Simulation summary

a-AsTe (atomic ratio As:Te = 34:66) by r2SCAN+rVV10 (remark: a learned potential made the glass) => harmonic vibrational heat capacity per unit mass at 100 K 0.182 kJ/(kg K), harmonic vibrational heat capacity per unit mass at 150 K 0.204 kJ/(kg K), harmonic vibrational heat capacity per unit mass at 200 K 0.213 kJ/(kg K), harmonic vibrational heat capacity per unit mass at 250 K 0.218 kJ/(kg K), harmonic vibrational heat capacity per unit mass at 300 K 0.221 kJ/(kg K), harmonic vibrational heat capacity per unit mass at 400 K 0.224 kJ/(kg K)
Mo2Ni9Zn in P4/mmm by DFT-r2SCAN => Vzz(Mo) 2.27 ×10²¹ V/m², asymmetry parameter η of the Mo EFG tensor 0.00, unsigned quadrupole coupling constant (QCC) of Mo 1.21 MHz, highest ν_NQR(Mo) 0.362 MHz, Vzz(Zn) 0.62 ×10²¹ V/m², asymmetry parameter η of the Zn EFG tensor 0.00
CaZnIn4 in Cmcm, (110) surface, 13.0 Å film by DFT-HSE06 (remark: doubtful) => average DOS within approximately ±0.2 eV of the Fermi level 0.327 states/eV per atom
K2Ag4S3 in No. 12 by DFT-r2SCAN => rms displacement u_rms of K along [100] at T = 298 K 0.143 Å, square root of the b-axis mean-square displacement of K at 298 K 0.156 Å, rms displacement of K along c at 298 K 0.142 Å, rms displacement u_rms of Ag along [100] at T = 298 K 0.178 Å, square root of the b-axis mean-square displacement of Ag at 298 K 0.181 Å, rms displacement of Ag along c at 298 K 0.163 Å